compound	space group	functional	result
Mn5O8	C2/m, monoclinic	r²SCAN+U+rVV10	unit cell volume 270.4 Å³; number of formula units Z 2
LiTi2N3	Cmcm, orthorhombic	DFT-LDA	unit cell volume (24 atoms) 257.5 Å³; volume per atom 10.73 Å³
FeCo2GaC	P4/mmm, tetragonal	GGA-PBEsol	unit cell volume 50.26 Å³; number of atoms in the cell 5
Ca4BiTe2Br	I4/mmm, tetragonal	SCAN+rVV10	volume of the unit cell (16 atoms) 508.9 Å³